{"formula": "C8H20Br4N2Pb", "sg": "P21/c", "xc": "r²SCAN+rVV10", "⟨V_Bader⟩(N) [Å³]": 12.9, "⟨V_Bader⟩(H) [Å³]": 5.9, "⟨V_Bader⟩(Pb) [Å³]": 24.9, "⟨V_Bader⟩(C) [Å³]": 9.0, "⟨V_Bader⟩(Br) [Å³]": 41.4}
{"formula": "orthorhombic Cs₄Mg₃H₁₀", "sg": "No. 64", "case": "cesium-site vacancy (VCs), at (0, 0.05, 0.36), Wyckoff 8f, μi from equilibrium with the crystal's decomposition phases", "xc": "r²SCAN with HSE06 band edges", "formation energy (EF = Eg/2) [eV]": 2.12}
{"formula": "monoclinic CrNb₂Se₄", "sg": "No. 12", "xc": "r²SCAN+SOC", "mL(Nb) with the spin axis along [0.36 0 1] [Bohr magnetons]": -0.003, "Nb orbital magnetic moment (spin quantization axis along b) [Bohr magnetons]": -0.003}
{"formula": "Y3InCN", "sg": "P63mc", "case": "spin-orbit: if heavy", "xc": "r²SCAN with the coupling to phonons", "Sommerfeld coefficient γ (r2SCAN, SOC-corrected where applicable) [mJ/(mol K²)]": 10.44}
{"formula": "monoclinic HgScI₃", "sg": "No. 12", "xc": "r²SCAN+rVV10", "shortest Sc–I bond length [angstrom]": 2.88, "shortest Hg–Hg distance [angstrom]": 3.60}
{"formula": "orthorhombic Sr₆SbSe₄", "sg": "No. 63", "xc": "r²SCAN+rVV10", "average volume per atom [Å³/atom]": 33.0}
{"formula": "rhombohedral Zr₄Ir₂Co", "sg": "No. 166", "case": "at p = 16 GPa", "xc": "DFT (r2SCAN)", "ΔV/V [%]": -8.267}
{"formula": "tetragonal SrNiGeN", "sg": "No. 129", "xc": "DFT (r2SCAN)", "modulus of elasticity in shear [GPa]": 48.3, "E-modulus [GPa]": 126, "Poisson's ratio (μ)": 0.30, "mass per unit volume [g/cm3]": 5.94, "bulk modulus [GPa]": 103, "AU": 0.25}
{"formula": "hexagonal Hf₂SiO", "sg": "No. 194", "case": "biaxial ε∥ = +0.5%, (0001) plane", "xc": "hybrid DFT (HSE06)", "remark": "without LO-TO splitting", "ω_max(Γ) [1/cm]": 460}
{"formula": "orthorhombic CsNaTiO₃", "sg": "No. 63", "case": "cesium-site vacancy (VCs), in the growth regime where the defect forms most readily", "xc": "r²SCAN with HSE06 band edges", "remark": "further charges may be stable", "formation energy in the 0 charge state with the Fermi level at the valence band maximum [eV]": 2.08, "formation energy in the -1 charge state with the Fermi level at the valence band maximum [eV]": 2.94}
{"formula": "orthorhombic titanium orthosilicate (TiSiO₄)", "sg": "No. 65", "case": "strained +4.5% in shear between [010] and [001]", "xc": "DD-RSH-CAM", "theoretical energy band gap [eV]": 3.68}
{"formula": "rhombohedral Y₄Ni₃Pb₄", "sg": "No. 146", "case": "double counting: fixed, kelvin: 600", "xc": "PBEsol+DMFT at 600 K with a fixed double counting, paramagnetic", "energy gap from paramagnetic DMFT [eV]": 0.0, "mass renormalisation factor within DMFT": 1.12, "Sommerfeld constant per formula unit calculated within DMFT [mJ/(mol K²)]": 19.4, "maximum persistent local magnetic moment along one axis in the paramagnetic state (DMFT) [Bohr magnetons]": 0.10, "largest DMFT instantaneous on-site magnetic moment (z component) [Bohr magnetons]": 1.00}
{"formula": "orthorhombic Mg₂ZnTeSe₂", "sg": "No. 44", "xc": "r²SCAN+rVV10", "mass per unit volume [g/cm3]": 4.11, "signed distance to the hull of all other phases (positive above) [meV/atom]": 53, "cohesion energy [eV atom⁻¹]": 3.31}
{"formula": "CaIrSn", "sg": "Pnma", "xc": "DFT (r2SCAN)", "average volume per atom [Å³/atom]": 21.7}
{"formula": "rhombohedral NaGdSe₂", "sg": "No. 166", "xc": "DFT (r2SCAN)", "total magnetic moment per atom [μB/atom]": 0.00}
{"formula": "triclinic C₈H₆F₃NO", "sg": "No. 2", "case": "at p = 4.5 GPa", "xc": "HSE06+D3(BJ)", "minimum optical phonon frequency ω_min at the Γ point (imaginary modes negative) [1/cm]": 61.82}
{"formula": "monoclinic holmium sesquioxide (Ho₂O₃)", "sg": "No. 12", "xc": "DFT (r2SCAN)", "remark": "4f levels left out", "∂Eg/∂p [meV/GPa]": 11.8, "theoretical change in band gap per unit volumetric strain [eV]": -1.92, "theoretical direct band gap deformation potential ∂Eg,dir/∂ln V [eV]": -1.73, "bulk modulus [GPa]": 162, "experiment": "Ho2O3 (Mn2O3 type, Ia-3): bulk modulus = 133.7 GPa (polycrystal, 298 K, isothermal, resonance)"}
{"formula": "tetragonal MgRh₄Zn₂Sn", "sg": "No. 123", "xc": "DFT (r2SCAN)", "Sn 5p electron count per atom (filled states)": 2.8, "EF-referenced center of mass of the occupied Sn 5p partial DOS [eV]": -4.25}
{"formula": "orthorhombic Mg₂Ag₇Sn₂Bi", "sg": "No. 65", "xc": "DFT (r2SCAN)", "imaginary part of the interband dielectric function at 3 eV": 10, "imaginary part of the interband dielectric function at 5 eV": 4.1}
{"formula": "monoclinic K₂AcPuO₆", "sg": "No. 14", "xc": "r²SCAN+U", "K 3p electron count per atom (filled states)": 5.9, "mean energy of the filled potassium 3p states measured from the valence band edge [eV]": -11.94, "Ac 6d electron count per atom (filled states)": 1.1, "mean energy of the filled actinium 6d states measured from the valence band edge [eV]": -2.26, "Ac 5f electron count per atom (filled states)": 0.5, "mean energy of the filled actinium 5f states measured from the valence band edge [eV]": -1.66}
{"formula": "orthorhombic PtBi₂Te", "sg": "No. 62", "xc": "r²SCAN+rVV10", "real part of the dielectric function at 633 nm": -5.4, "imaginary permittivity ε″ at 633 nm": 32}
{"formula": "monoclinic Ge₃AsP₂", "sg": "No. 12", "xc": "r²SCAN+rVV10", "ΔHf [eV atom⁻¹]": -0.03}
{"formula": "tetragonal NaYbMo₂O₈", "sg": "No. 82", "xc": "hybrid DFT (HSE06)", "theoretical Eg^dir [eV]": 4.20}
{"formula": "monoclinic MgSeF", "sg": "No. 12", "xc": "SevenNet-0 (machine-learned potential)", "minimum optical phonon frequency ω_min at the Γ point (imaginary modes negative) [1/cm]": 22.02}